DFT results

orthorhombic ordered CdS0.8Se0.2 in Imm2, orthorhombic
functional: Stillinger-Weber (force field)
unit cell volume: 507.8 Å³
number of atoms in the cell: 20
volume per atom: 25.39 Å³

rock-salt SnTe in Fm-3m, cubic
functional: PBE
unit cell volume: 262.2 Å³
number of atoms in the cell: 8

orthorhombic Al2NP in Pmc21, orthorhombic
functional: PBE
unit cell volume: 120.0 Å³
number of atoms in the cell: 8

monoclinic InCdSbS in Cm, monoclinic
functional: HISS+SOC
unit cell volume (8 atoms): 239.1 Å³

TiZrSi4 in F222
functional: PET-OMAD-S (machine-learned potential)
unit cell volume: 362.0 Å³
number of formula units Z: 4

r-BS
functional: r2SCAN+rVV10
unit cell volume (hexagonal axes, 12 atoms): 164.0 Å³

tetragonal Cu2NbTaLa in I-4m2, tetragonal
functional: HSE06
unit cell volume: 197.9 Å³
number of formula units Z: 2

monoclinic Ta2ScLuO8 in P2, monoclinic
functional: PBEsol
unit cell volume: 143.9 Å³
number of formula units Z: 1
volume per atom: 11.99 Å³

tetragonal PdKPS4 in P42/mnm, tetragonal
functional: r2SCAN+rVV10
unit cell volume (Z = 4): 763.3 Å³

orthorhombic Ge2ON2 in Cmc21, orthorhombic
functional: r2SCANh
unit cell volume (Z = 4): 274.6 Å³

B32 TlNa
functional: PBEsol
unit cell volume (16 atoms): 423.8 Å³

Cs2TlCl3 in P-3m1
functional: r2SCAN+rVV10
unit cell volume (6 atoms): 191.0 Å³

rhombohedral SnPbSc2O6 in R-3, rhombohedral
functional: rSCAN
unit cell volume (hexagonal axes): 423.8 Å³
number of formula units Z: 3

cubic ScCuRb2Br6 in Fm-3m, cubic
functional: r2SCAN
unit cell volume (Z = 4): 1201 Å³

rhombohedral NbV4CN4 in R3m, rhombohedral
functional: GFN1-xTB (tight binding)
unit cell volume (hexagonal axes, Z = 3): 242.8 Å³

CoPdGe in P4/nmm
functional: SevenNet-0 (machine-learned potential)
unit cell volume (Z = 2): 82.20 Å³

Ba2MgCdAu4Zn2 in C222
functional: PBEsol
unit cell volume: 466.1 Å³
number of formula units Z: 2
volume per atom: 23.30 Å³

orthorhombic Mo2TiWS8 in Imm2, orthorhombic
functional: rev-vdW-DF2
unit cell volume (24 atoms): 433.1 Å³
volume per atom: 18.05 Å³

monoclinic HfSnSi2O8 in P2/m, monoclinic
functional: SOGGA
unit cell volume: 119.8 Å³
number of atoms in the cell: 12

rhombohedral GaTa2C in R3m, rhombohedral
functional: r2SCAN
unit cell volume (hexagonal axes): 170.1 Å³
number of atoms in the cell: 12

trigonal Ni2ZrYP2 in P-3m1, trigonal
functional: r2SCAN
unit cell volume: 94.56 Å³
number of formula units Z: 1

tetragonal BiIn2Ca in P4/mmm, tetragonal
functional: PBEsol
unit cell volume: 108.0 Å³
number of atoms in the cell: 4

rhombohedral Cr2S3O12 in R-3, rhombohedral
functional: AM05
unit cell volume (hexagonal axes, Z = 6): 1281 Å³

rhombohedral SnGeSeTe in R3m, rhombohedral
functional: revTPSS
unit cell volume (hexagonal axes): 323.9 Å³
number of formula units Z: 3